| crystal | symmetry | system | method | result |
|---|---|---|---|---|
| monoclinic sodium gallium bromide (Na<sub>4</sub>GaBr<sub>5</sub>) | No. 12 | - | HSE06 hybrid DFT | calculated bandgap energy 4.25 eV |
| rhombohedral Ba3 Na1 O6 Sb1 | No. 167 | 121Sb Mössbauer spectrum | r2SCAN meta-GGA | Sb isomer shift δ (vs. InSb) 7.44 mm/s; signed quadrupole coupling constant (QCC) of Sb 0.25 mm/s; V<sub>zz</sub>(Sb) -0.57 ×10²¹ V/m²; EFG asymmetry parameter η at the Sb site 0.00 |